Calculated properties

Q: What does r2SCAN meta-GGA give for the (0001) facet of hexagonal Nb3MnSe6 (space group P6322) (terminated by Mn over 3 Se and, on the other side, terminated by 3 Se over 3 Nb)?
A: The mean surface energy is 0.57 J/m² and the mean tensile surface stress averaged over directions is 0.2 N/m.

Task: estimate the r2SCAN meta-GGA result for the (001) surface of YCo4B4 (space group P42/nmc) (ending in 2 Co over 2 B and, on the other side, ending in Y over 2 Co).
Answer: mean surface energy 2.26 J/m² and mean tensile surface stress averaged over directions 2.4 N/m